{"compound": "tetragonal Ir4Ca2GeP3", "space_group": "P-4m2, tetragonal", "method": "r2SCAN", "N_3d(E_F) of Ca in states/(eV·Ca atom)": 0.23, "N_5d(E_F) of Ir in states/(eV·Ir atom)": 0.30, "N_4s(E_F) of Ge in states/(eV·Ge atom)": 0.033, "N_4p(E_F) of Ge in states/(eV·Ge atom)": 0.34, "N_3p(E_F) of P in states/(eV·P atom)": 0.20}